Calculated properties

r2SCAN+rVV10 run on SrSb2 in Cmm2 finished: volume = 31.7 Å³ per atom
r2SCAN+rVV10 run on Ta3Te4 in P63/m finished: volume = 25.8 Å³ per atom